## 2H-Si, Sb on a lattice site
HSE06 results
trap level E<sub>t</sub> − E<sub>v</sub> (+/0): 0.94 eV
trap depth E<sub>c</sub> − E<sub>t</sub> (+/0): 0.03 eV
measured: Si (Fd-3m): defect level above the valence band 1.07 eV (for Sb, donor), defect level below the conduction band 0.043 eV (for Sb, shallow donor)